compound & measured & functional & remark & result \\
\hline
ZrAl₃/6H-SiC(0001) interface & - & r2SCAN with HSE06 band edges & this method failed its lab check & electron barrier 0.81 eV; hole barrier 2.10 eV \\
film of Ni(111) on baddeleyite-structured HfO₂(1̄11) & Ni on HfO2: Schottky barrier for electrons 3.4 eV (ALD film on (100) Si, internal photoemission) & r2SCAN+rVV10 with HSE06 band edges & - & electron barrier 2.27 eV \\
Au/GaSb(110) interface & Au on GaSb: Schottky barrier for electrons 0.6 eV (n-type, not corrected for image-force lowering, internal photoemission yield), Schottky barrier for holes 0.07 eV (interface Fermi level above valence band maximum) & r2SCAN with HSE06 band edges & this method failed a lab check: a barrier's change between two contacts on one III–V crystal; this method failed a lab check: a barrier's change between two nitrides or other such compounds on Si or Ge & electron barrier 0.43 eV; hole barrier 0.10 eV \\
YSi on Ge(001) & - & r2SCAN with HSE06 band edges & - & electron barrier 0.24 eV; hole barrier 0.41 eV \\